First-principles data

r2SCAN run on Mg2MnNi2 (Immm) finished: heat of formation = -0.10 eV per atom